{"compound": "NpNi2Si2", "space_group": "I4/mmm", "method": "r²SCAN", "remark": "doubtful: the cell isn't fully relaxed", "net moment per formula unit [μB]": 0.10}
{"compound": "HfNb2C3", "space_group": "P-3m1", "method": "r²SCAN", "net moment per formula unit [μB]": 0.00}
{"compound": "MoVH₃", "space_group": "#129", "method": "r²SCAN", "net moment per formula unit [μB]": 0.00}
{"compound": "CaCuO2", "space_group": "P6122", "method": "r2SCAN+U", "net moment per formula unit [μB]": 0.00}
{"compound": "RbZr6Cl7", "space_group": "P3", "method": "r2SCAN+rVV10", "net moment per formula unit [μB]": 0.00}
{"compound": "Co₅Ru", "space_group": "#164", "method": "GGA-PBE", "remark": "another spin order may be lower", "net moment per formula unit [μB]": 7.94}
{"compound": "PbY₄S₂", "space_group": "#63", "method": "r2SCAN+rVV10", "net moment per formula unit [μB]": 0.00}
{"compound": "GdLa₆Se₈", "space_group": "#225", "method": "HSE", "remark": "another spin order may be lower", "net moment per formula unit [μB]": 7.29}